Computed values

When C on B's site next to O on N's site in BN (space group F-43m) is calculated with HSE06 hybrid DFT (remark: C_B–O_N(-3) has rearranged away from the named sites; some electrons of C_B–O_N(-3) may be the host's own; shallow levels aren't counted), the lowest stable charge is -3 e.